formula & space group & functional & result & experimental value \\
\hline
TlV$_{5}$Se$_{8}$ & Cm & r2SCAN meta-GGA & spontaneous magnetization 0.39 T & - \\
ScZr$_{2}$Ni$_{9}$ & R$\bar{3}$m & r2SCAN meta-GGA & spontaneous magnetization 0.045 T; electron spin polarisation at ε$_{F}$ -44 % & - \\
garnet-type Mn$_{3}$Cr$_{2}$Ge$_{3}$O$_{12}$ & - & r2SCAN+U & spontaneous magnetization 1.12 T & saturation moment per atom 0.51 μB (garnet, extrapolated to 0 K; not saturated at 60 kOe) \\
Y2Bi & Pnma & r2SCAN+rVV10 & spontaneous magnetization 0.14 T; electron spin polarisation at ε$_{F}$ 51 % & - \\
Ti2Fe3Zn & P63/mmc & r2SCAN meta-GGA & spontaneous magnetization 0.49 T; electron spin polarisation at ε$_{F}$ -21 % & - \\
BaPu$_{2}$O$_{6}$ & P$\bar{3}$1m & r2SCAN meta-GGA & spontaneous magnetization 0.43 T & - \\
Tl2NpO2F4 & C2/m & r2SCAN+U & spontaneous magnetization 0.073 T & - \\
Rb$_{2}$Co(H$_{2}$P$_{2}$O$_{7}$)$_{2}$·2H$_{2}$O & P$\bar{1}$ & r2SCAN+U & spontaneous magnetization 0.094 T & - \\
C$_{16}$H$_{12}$Cl$_{4}$CuN$_{2}$O$_{5}$ & P$\bar{1}$ & r2SCAN+rVV10 & spontaneous magnetization 0.026 T & - \\
Li$_{3}$Mn$_{2}$TiSe$_{6}$ & C2/m & r2SCAN meta-GGA & spontaneous magnetization 0.45 T; electron spin polarisation at ε$_{F}$ 100 % & - \\
Li4Co3Mn(PO4)4 & Pm & r2SCAN+U & spontaneous magnetization 0.081 T & - \\
Ti$_{2}$VAg & P4/mmm & r2SCAN meta-GGA & spontaneous magnetization 0.19 T; electron spin polarisation at ε$_{F}$ 6 % & - \\
C10H6Br2Cl2CuF2N2 & P21/c & r2SCAN+rVV10 & spontaneous magnetization 0.035 T & - \\
Ni$_{3}$Pd$_{7}$ & C2/m & r2SCAN meta-GGA & spontaneous magnetization 0.44 T; electron spin polarisation at ε$_{F}$ -64 % & - \\
Cs2KVI6 & No. 12 & r2SCAN+U+rVV10 & spontaneous magnetization 0.053 T & - \\
Na$_{4}$LiPa$_{3}$Te$_{8}$ & R$\bar{3}$m & r2SCAN+rVV10 & spontaneous magnetization 0.093 T; electron spin polarisation at ε$_{F}$ 100 % & - \\
CrIr$_{3}$ & Pm$\bar{3}$m & r2SCAN meta-GGA & spontaneous magnetization 0.28 T; magnitude of the spin polarization at the Fermi level 46 %; energetic preference for ferromagnetism over the lowest-lying alternative ordering 97 meV per magnetic atom & - \\
Ge$_{2}$MoO$_{6}$ & C2/c & r2SCAN+U & spontaneous magnetization 0.20 T & - \\
Li2PaBr6 & P-31c & r2SCAN+rVV10 & spontaneous magnetization 0.045 T & - \\
Ni$_{2}$ZrSi & P6$_{3}$/mmc & r2SCAN meta-GGA & spontaneous magnetization 0.052 T; electron spin polarisation at ε$_{F}$ 38 % & - \\
Cs$_{3}$NaCd$_{2}$F$_{9}$ & P$\bar{3}$m1 & r2SCAN meta-GGA & spontaneous magnetization 0.044 T; electron spin polarisation at ε$_{F}$ -100 % & - \\
Na$_{17}$Ba$_{14}$CaN$_{6}$ & P$\bar{1}$ & r2SCAN meta-GGA & spontaneous magnetization 0.010 T; electron spin polarisation at ε$_{F}$ 1 % & - \\
KNpTe2 & R-3m & r2SCAN+rVV10 & spontaneous magnetization 0.32 T & - \\
double perovskite Ba$_{2}$YbNbO$_{6}$ & - & r2SCAN meta-GGA & spontaneous magnetization 0.079 T & - \\